| formula | symmetry | theory | E_exfol [meV Å⁻²] |
|---|---|---|---|
| arsenic(II) sulfide | Pbcn | r2SCAN+D4 | 23.9 |